Within r2SCAN, V2MnFeIr2Al2 (P-4m2) is found to have a nearest-neighbour Fe–Al distance of 2.55 Å, a nearest-neighbour Ir–Al distance of 2.55 Å, a nearest-neighbour V–Ir distance of 2.55 Å and a nearest-neighbour V–Mn distance of 2.55 Å. Within r2SCAN, monoclinic Pd8Al2Se (C2/m) is found to have a nearest-neighbour Pd–Al distance of 2.43 Å and a nearest-neighbour Pd–Se distance of 2.52 Å. rhombohedral Cs2TmZn3F12 (R-3m) was studied in r2SCAN, where its nearest-neighbour Zn–F distance equals 1.94 Å, its nearest-neighbour Tm–F distance equals 2.13 Å and its nearest-neighbour Cs–F distance equals 3.24 Å. tetragonal Nd2Ni2In (P4/mbm) was studied in r2SCAN, where its smallest nickel–nickel separation d_min equals 2.45 Å, its nearest-neighbour Nd–Ni distance equals 2.90 Å and its nearest-neighbour Ni–In distance equals 3.01 Å. monoclinic cadmium selenite (P21/c) was studied in r2SCAN, where its nearest-neighbour Se–O distance equals 1.69 Å and its nearest-neighbour Cd–O distance equals 2.27 Å. triclinic Na17Ba14CaN6 (P-1) was studied in r2SCAN, where its nearest-neighbour Ba–N distance equals 2.46 Å, its nearest-neighbour Ca–N distance equals 2.54 Å and its smallest sodium–sodium separation d_min equals 3.58 Å. Within r2SCAN, Y2PdGe3 (Pmm2) is found to have a nearest-neighbour Pd–Ge distance of 2.41 Å, a smallest germanium–germanium separation d_min of 2.44 Å, a nearest-neighbour Y–Ge distance of 3.07 Å and a nearest-neighbour Y–Pd distance of 3.07 Å. Within r2SCAN, monoclinic Mg5Au2Ga5 (C2/m) is found to have a smallest gallium–gallium separation d_min of 2.50 Å, a nearest-neighbour Au–Ga distance of 2.55 Å, a nearest-neighbour Mg–Ga distance of 2.81 Å and a nearest-neighbour Mg–Au distance of 2.84 Å. rhombohedral YAgS2 (R-3m) was studied in r2SCAN+rVV10, where its nearest-neighbour Ag–S distance equals 2.34 Å and its nearest-neighbour Y–S distance equals 2.73 Å. Within r2SCAN+rVV10, CuPt-ordered In2SbAs is found to have a nearest-neighbour In–As distance of 2.63 Å and a nearest-neighbour In–Sb distance of 2.77 Å. Within r2SCAN+rVV10, orthorhombic UCl2F (Cmcm) is found to have a nearest-neighbour U–F distance of 2.31 Å and a nearest-neighbour U–Cl distance of 2.90 Å. Within r2SCAN+rVV10, Rb3NpPu3S8 (R-3m) is found to have a nearest-neighbour Np–S distance of 2.72 Å, a nearest-neighbour Pu–S distance of 2.80 Å and a nearest-neighbour Rb–S distance of 3.34 Å. Within r2SCAN, tetragonal FeAlGe (I4mm) is found to have a nearest-neighbour Al–Ge distance of 2.50 Å and a nearest-neighbour Fe–Ge distance of 2.54 Å. Pd3CuAg2 (P-3m1) was studied in r2SCAN, where its nearest-neighbour Pd–Cu distance equals 2.60 Å, its smallest silver–silver separation d_min equals 2.79 Å and its smallest palladium–palladium separation d_min equals 2.79 Å. tetragonal AgAu7Ga2Sb2 (I4/mmm) was studied in r2SCAN, where its nearest-neighbour Au–Ga distance equals 2.47 Å, its nearest-neighbour Au–Sb distance equals 2.76 Å and its nearest-neighbour Ag–Au distance equals 2.83 Å. cubic LaYPt4 (F-43m) was studied in r2SCAN, where its smallest platinum–platinum separation d_min equals 2.73 Å, its nearest-neighbour La–Pt distance equals 3.21 Å and its nearest-neighbour Y–Pt distance equals 3.21 Å. monoclinic KLa5V2O13 (C2/m) was studied in r2SCAN, where its nearest-neighbour V–O distance equals 1.68 Å, its nearest-neighbour La–O distance equals 2.30 Å and its nearest-neighbour K–O distance equals 2.72 Å. tetragonal Mg2MoRu (P4mm) was studied in r2SCAN, where its nearest-neighbour Mo–Ru distance equals 2.57 Å, its nearest-neighbour Mg–Ru distance equals 2.78 Å and its nearest-neighbour Mg–Mo distance equals 2.88 Å. Within r2SCAN+rVV10, C21H14BrFO2S (P-1) is found to have a nearest-neighbour C–H distance of 1.08 Å, a nearest-neighbour C–F distance of 1.35 Å, a nearest-neighbour C–O distance of 1.36 Å, a smallest carbon–carbon separation d_min of 1.38 Å, a nearest-neighbour O–S distance of 1.50 Å and a nearest-neighbour C–Br distance of 1.91 Å. Within r2SCAN, Lu4CoB13 (P4/mnc) is found to have a smallest boron–boron separation d_min of 1.76 Å, a nearest-neighbour Co–B distance of 2.12 Å and a nearest-neighbour Lu–B distance of 2.51 Å. Within r2SCAN, tetragonal Eu2CdZn (P4/mmm) is found to have a nearest-neighbour Eu–Zn distance of 3.24 Å and a nearest-neighbour Eu–Cd distance of 3.37 Å. Within r2SCAN, Y2IrPdSi4 (Amm2) is found to have a nearest-neighbour Ir–Si distance of 2.33 Å, a nearest-neighbour Pd–Si distance of 2.36 Å, a nearest-neighbour Y–Si distance of 3.08 Å and a nearest-neighbour Y–Pd distance of 3.14 Å. Within r2SCAN+U, trigonal FePtGaO6 (P-31c) is found to have a nearest-neighbour Pt–O distance of 1.95 Å, a nearest-neighbour Ga–O distance of 1.96 Å and a nearest-neighbour Fe–O distance of 2.04 Å. cubic Mg3InSe4 (P-43m) was studied in r2SCAN+rVV10, where its nearest-neighbour Mg–Se distance equals 2.58 Å and its nearest-neighbour In–Se distance equals 2.77 Å. hcp Cd (P63/mmc) was studied in r2SCAN, where its smallest cadmium–cadmium separation d_min equals 2.96 Å. Within r2SCAN, tetragonal DyRh2B2C (I4/mmm) is found to have a nearest-neighbour B–C distance of 1.49 Å, a nearest-neighbour Rh–B distance of 2.18 Å and a nearest-neighbour Dy–C distance of 2.66 Å. rhombohedral Cs2CaNb6Cl18 (R-3) was studied in r2SCAN+rVV10, where its nearest-neighbour Nb–Cl distance equals 2.45 Å, its nearest-neighbour Ca–Cl distance equals 2.75 Å and its nearest-neighbour Cs–Cl distance equals 3.51 Å. orthorhombic Y2RhCu3 (Fmmm) was studied in r2SCAN, where its smallest copper–copper separation d_min equals 2.36 Å, its nearest-neighbour Rh–Cu distance equals 2.47 Å, its nearest-neighbour Y–Rh distance equals 2.93 Å and its nearest-neighbour Y–Cu distance equals 3.01 Å. Within r2SCAN, YMoN3 (P21/m) is found to have a nearest-neighbour Mo–N distance of 1.82 Å and a nearest-neighbour Y–N distance of 2.35 Å. Within r2SCAN, monoclinic Li2ScInS4 (P2/m) is found to have a nearest-neighbour Sc–S distance of 2.59 Å, a nearest-neighbour In–S distance of 2.61 Å and a nearest-neighbour Li–S distance of 2.64 Å. Within r2SCAN+rVV10, monoclinic Tl3Bi2AsTe6 (C2/m) is found to have a nearest-neighbour As–Te distance of 2.93 Å, a nearest-neighbour Bi–Te distance of 3.13 Å and a nearest-neighbour Tl–Te distance of 3.33 Å. hexagonal Sc3Zr3RhTe2 (P-62m) was studied in r2SCAN, where its nearest-neighbour Sc–Rh distance equals 2.64 Å and its nearest-neighbour Zr–Te distance equals 3.00 Å.